Calculated properties

1. SrIn₂S₄ (strontium indium sulfide) in Cccm, #66: r2SCAN+rVV10 and r2SCAN Fröhlich coupling constant α for electrons 1.04, electron polaron binding energy 35 meV, conduction-band polaron mass 0.35 mₑ, average ħω_LO 33 meV
2. WSe₂ (tungsten diselenide) in P6̄m2, #187: r2SCAN+rVV10 and r2SCAN Fröhlich coupling constant α for electrons 0.014, electron polaron binding energy 0.44 meV, conduction-band polaron mass 0.53 mₑ, hole Fröhlich parameter αh 0.018, h⁺ polaron binding energy 0.59 meV, hole polaron effective mass 0.93 mₑ
3. HfPtSn in F-43m: r²SCAN Fröhlich coupling constant α for electrons 0.317, electron polaron binding energy 7.2 meV, conduction-band polaron mass 0.80 mₑ, hole Fröhlich parameter αh 0.314, h⁺ polaron binding energy 7.2 meV, hole polaron effective mass 0.75 mₑ
4. defect chalcopyrite cadmium indium telluride in I4̄, #82: r2SCAN+rVV10 and r2SCAN Fröhlich coupling constant α for electrons 0.304, electron polaron binding energy 5.8 meV, conduction-band polaron mass 0.14 mₑ, hole Fröhlich parameter αh 0.560, h⁺ polaron binding energy 11 meV, hole polaron effective mass 0.46 mₑ
5. AgZn₃GaS₅ in P1, #1: r²SCAN Fröhlich coupling constant α for electrons 0.495, electron polaron binding energy 20 meV, conduction-band polaron mass 0.21 mₑ, hole Fröhlich parameter αh 1.32, h⁺ polaron binding energy 54 meV, average ħω_LO 40 meV
6. Zr2ON2 in P1: r²SCAN Fröhlich coupling constant α for electrons 1.19, electron polaron binding energy 97 meV, conduction-band polaron mass 0.88 mₑ, hole Fröhlich parameter αh 1.80, h⁺ polaron binding energy 148 meV, average ħω_LO 80 meV
7. α-triphosphorus pentanitride in C2/c, #15: r²SCAN Fröhlich coupling constant α for electrons 2.11, electron polaron binding energy 202 meV, hole Fröhlich parameter αh 1.91, h⁺ polaron binding energy 185 meV, hole polaron effective mass 1.5 mₑ, average ħω_LO 96 meV
8. ordered Mg₀.₂₅Cd₀.₇₅Te in P4̄3m, #215: r2SCAN+rVV10 and r2SCAN Fröhlich coupling constant α for electrons 0.392, electron polaron binding energy 8.6 meV, conduction-band polaron mass 0.13 mₑ, hole Fröhlich parameter αh 0.904, h⁺ polaron binding energy 20 meV, hole polaron effective mass 0.84 mₑ
9. GaSeF in Pnnm, #58: r2SCAN+rVV10 and r2SCAN Fröhlich coupling constant α for electrons 1.34, electron polaron binding energy 40 meV, conduction-band polaron mass 0.35 mₑ, hole Fröhlich parameter αh 3.05, h⁺ polaron binding energy 95 meV, average ħω_LO 29 meV
10. 2H-cuprous aluminate: r²SCAN Fröhlich coupling constant α for electrons 0.929, electron polaron binding energy 78 meV, conduction-band polaron mass 0.89 mₑ, average ħω_LO 85 meV
11. Ca₃In₂O₆ in Pmc2₁, #26: r²SCAN Fröhlich coupling constant α for electrons 1.80, electron polaron binding energy 111 meV, conduction-band polaron mass 0.52 mₑ, average ħω_LO 60 meV
12. trirutile zinc antimonate: r²SCAN Fröhlich coupling constant α for electrons 1.08, electron polaron binding energy 77 meV, conduction-band polaron mass 0.30 mₑ, average ħω_LO 70 meV
13. GaAl3O6 in R-3: r²SCAN Fröhlich coupling constant α for electrons 1.59, electron polaron binding energy 159 meV, conduction-band polaron mass 0.53 mₑ, hole Fröhlich parameter αh 5.00, h⁺ polaron binding energy 530 meV, average ħω_LO 98 meV
14. Ruddlesden-Popper Ba₂ZrS₄: r2SCAN+rVV10 and r2SCAN Fröhlich coupling constant α for electrons 1.61, electron polaron binding energy 56 meV, conduction-band polaron mass 0.48 mₑ, hole Fröhlich parameter αh 2.78, h⁺ polaron binding energy 97 meV, hole polaron effective mass 2.0 mₑ
15. Ca₂Ge₇O₁₆ in P4̄b2, #117: r²SCAN Fröhlich coupling constant α for electrons 1.79, electron polaron binding energy 125 meV, conduction-band polaron mass 0.54 mₑ, average ħω_LO 68 meV
16. DyAgSe₂ in P2₁2₁2₁, #19: r²SCAN Fröhlich coupling constant α for electrons 1.61, electron polaron binding energy 38 meV, conduction-band polaron mass 1.3 mₑ, hole Fröhlich parameter αh 1.31, h⁺ polaron binding energy 31 meV, hole polaron effective mass 0.72 mₑ
17. Ca2InSbO6 in P21/c: r²SCAN Fröhlich coupling constant α for electrons 1.90, electron polaron binding energy 120 meV, conduction-band polaron mass 0.60 mₑ, hole Fröhlich parameter αh 6.06, average ħω_LO 62 meV
18. cotunnite-type lead(II) fluoride: r²SCAN Fröhlich coupling constant α for electrons 4.63, electron polaron binding energy 193 meV, conduction-band polaron mass 2.8 mₑ, hole Fröhlich parameter αh 6.64, average ħω_LO 39 meV
19. SrZnAsO in P3̄m1, #164: r²SCAN Fröhlich coupling constant α for electrons 0.535, electron polaron binding energy 25 meV, conduction-band polaron mass 0.18 mₑ, hole Fröhlich parameter αh 0.941, h⁺ polaron binding energy 44 meV, hole polaron effective mass 0.74 mₑ
20. Rb₃SiF₇ in P4/mbm, #127: r²SCAN Fröhlich coupling constant α for electrons 5.54, average ħω_LO 31 meV
21. SrBi2Te4 in R-3m: r2SCAN+rVV10 and r2SCAN Fröhlich coupling constant α for electrons 0.586, electron polaron binding energy 8.6 meV, conduction-band polaron mass 0.19 mₑ, hole Fröhlich parameter αh 0.876, h⁺ polaron binding energy 13 meV, hole polaron effective mass 0.45 mₑ
22. SrSnS3 in Pnma: r²SCAN Fröhlich coupling constant α for electrons 1.42, electron polaron binding energy 47 meV, conduction-band polaron mass 0.82 mₑ
23. Ca₈N₄S in F4̄3m, #216: r²SCAN Fröhlich coupling constant α for electrons 1.34, electron polaron binding energy 67 meV, conduction-band polaron mass 1.8 mₑ, hole Fröhlich parameter αh 2.04, h⁺ polaron binding energy 103 meV
24. Sr₂Pd₃O₈ in R3̄m, #166: r²SCAN Fröhlich coupling constant α for electrons 1.71, electron polaron binding energy 100 meV, conduction-band polaron mass 2.9 mₑ, hole Fröhlich parameter αh 1.85, h⁺ polaron binding energy 109 meV, hole polaron effective mass 3.9 mₑ
25. K₂Ni₃S₄ in Fddd, #70: r²SCAN Fröhlich coupling constant α for electrons 1.79, electron polaron binding energy 30 meV, conduction-band polaron mass 1.7 mₑ
26. BaLa2Ge2S8 in Cc: r2SCAN+rVV10 and r2SCAN Fröhlich coupling constant α for electrons 2.69, electron polaron binding energy 76 meV, conduction-band polaron mass 2.1 mₑ, average ħω_LO 27 meV
27. orthorhombic perovskite calcium zirconium sulfide: r²SCAN Fröhlich coupling constant α for electrons 1.40, electron polaron binding energy 56 meV, conduction-band polaron mass 0.67 mₑ, hole Fröhlich parameter αh 1.35, h⁺ polaron binding energy 54 meV, hole polaron effective mass 0.58 mₑ
28. CsCOF₃ (cesium trifluoromethoxide) in P2₁/c, #14: r²SCAN Fröhlich coupling constant α for electrons 6.15, average ħω_LO 26 meV
29. Cd(H₂PO₂)₂ (cadmium hypophosphite) in C2/c, #15: r2SCAN+rVV10 and r2SCAN Fröhlich coupling constant α for electrons 5.50, hole Fröhlich parameter αh 6.58, average ħω_LO 41 meV
30. La4O4Se3 in Amm2: r²SCAN Fröhlich coupling constant α for electrons 1.56, electron polaron binding energy 59 meV, conduction-band polaron mass 0.45 mₑ, average ħω_LO 35 meV
31. beta-LiAsSe₂: r²SCAN Fröhlich coupling constant α for electrons 0.668, electron polaron binding energy 20 meV, conduction-band polaron mass 0.42 mₑ, hole Fröhlich parameter αh 0.694, h⁺ polaron binding energy 21 meV, hole polaron effective mass 0.65 mₑ
32. HfSnO4 in I-4m2: r²SCAN Fröhlich coupling constant α for electrons 1.44, electron polaron binding energy 117 meV, conduction-band polaron mass 0.58 mₑ, hole Fröhlich parameter αh 3.57, h⁺ polaron binding energy 298 meV, hole polaron effective mass 6.0 mₑ